{"formula": "K2NiF4-type dicalcium silicate", "xc": "GGA-PBEsol", "lowest optical phonon frequency at Γ (imaginary shown as negative) [cm-1]": 193.2, "ε∞ (isotropic average)": 3.798, "isotropically averaged refractive index n(λ → ∞)": 1.949, "extraordinary minus ordinary refractive index": 0.009, "experiment": "Ca2SiO4 (larnite, P21/c): size of the birefringence = 0.023 (at 589 nm); Ca2SiO4 (β (larnite), P21/c): refractive index = 1.715 (at 589 nm)"}
{"formula": "Ba2RuInO6", "sg": "Fm-3m", "xc": "GGA-PBEsol", "remark": "not the ground state", "lowest optical phonon frequency at Γ (imaginary shown as negative) [cm-1]": -44.17}